Computed values

RhAl4 (R-3m) by GGA-PBEsol => unit cell volume (hexagonal axes) 230.1 Å³, number of atoms in the cell 15, volume per atom 15.34 Å³
V2RhPt (Cmmm) by rev-vdW-DF2 => unit cell volume (Z = 2) 109.9 Å³
Pt4AlGa3Ge4 (P-43m) by GGA-PBEsol => unit cell volume 210.2 Å³, number of formula units Z 1
Ce6Si4S17 (P-1) by r²SCAN => unit cell volume 1287 Å³, number of atoms in the cell 54, volume per atom 23.84 Å³
AgSnIrS3 (Cmcm) by r²SCAN => unit cell volume 505.7 Å³, number of formula units Z 4
tetragonal strontium titanium trioxide by PET-OMat-S (machine-learned potential) => unit cell volume (20 atoms) 244.7 Å³
magnesium carbodiimide (R-3m) by r2SCANh => unit cell volume (hexagonal axes, Z = 3) 129.6 Å³, volume per atom 10.80 Å³
PtPdTe4 (P-3m1) by r²SCAN => unit cell volume (Z = 1) 152.8 Å³, volume per atom 25.47 Å³
yttrium orthoscandate (R-3c) by GGA-PBEsol => unit cell volume (hexagonal axes, 30 atoms) 367.6 Å³
NaAl4Mo3Re4O27 (Pmc2_1) by r²SCAN => unit cell volume (Z = 2) 1007 Å³, volume per atom 12.91 Å³
NbWCr2 (Fm-3m) by mBEEF => unit cell volume 220.1 Å³, number of formula units Z 4, volume per atom 13.75 Å³
Cr3Ir5 (Amm2) by r²SCAN => unit cell volume 218.7 Å³, number of atoms in the cell 16
CdAlBiTe (R3m) by LDA => unit cell volume (hexagonal axes, 12 atoms) 382.7 Å³
LaHO2 (P2_1/m) by r2SCAN+D3(BJ) => unit cell volume (8 atoms) 106.4 Å³, volume per atom 13.30 Å³
Ba2Mg4Au2ZnCd (P4mm) by HSE => unit cell volume 539.0 Å³, number of formula units Z 2
Nb2Ga (I4/mmm) by MS0 => unit cell volume (Z = 2) 101.7 Å³
scheelite-type PbWO4 (I41/a) by GGA-PBEsol => unit cell volume 355.6 Å³, number of formula units Z 4
WN2 (P-6m2) by PET-OMat-S (machine-learned potential) => unit cell volume 29.14 Å³, number of atoms in the cell 3
YSc4GaN6 (C2) by r²SCAN => unit cell volume (24 atoms) 280.3 Å³, volume per atom 11.68 Å³
MgZn4 (I4/m) by BLYP => unit cell volume (10 atoms) 176.7 Å³, volume per atom 17.67 Å³
Hf5Zn (P4/mmm) by GGA-PBEsol => unit cell volume 121.7 Å³, number of formula units Z 1
NiThI6 (R3) by r2SCAN+rVV10 => unit cell volume (hexagonal axes) 942.0 Å³, number of atoms in the cell 24
Li3Si9B36C (R3m) by r²SCAN => unit cell volume (hexagonal axes) 1442 Å³, number of formula units Z 3
BeMgSn2As4 (I-4) by PET-OMat-S+D3(BJ) (machine-learned potential) => unit cell volume 391.8 Å³, number of formula units Z 2
BaAl2O3(TeO3) (Pmn21) by r²SCAN => unit cell volume 417.4 Å³, number of atoms in the cell 20
Co3Zn2Pb (P-3m1) by r²SCAN => unit cell volume 78.58 Å³, number of atoms in the cell 6
TaMoN2 (P-6) by GGA-PBE => unit cell volume (Z = 3) 134.8 Å³, volume per atom 11.23 Å³
MoNiSi (Pnma) by r²SCAN => unit cell volume 150.6 Å³, number of atoms in the cell 12, volume per atom 12.55 Å³
B2 ScAl (Pm-3m) by GGA-PBEsol => unit cell volume 37.41 Å³, number of atoms in the cell 2
AlB5N6 (P-62m) by GFN1-xTB (tight binding) (remark: doubtful: it relaxed to a cell whose proportions differ from the given one's by over 8%) => unit cell volume (12 atoms) 124.8 Å³
Ga2B2N3Sb (R3m) by HSE => unit cell volume (hexagonal axes) 280.0 Å³, number of atoms in the cell 24
C4H6N2O (Fdd2) by r2SCAN+rVV10 => unit cell volume 1832 Å³, number of formula units Z 16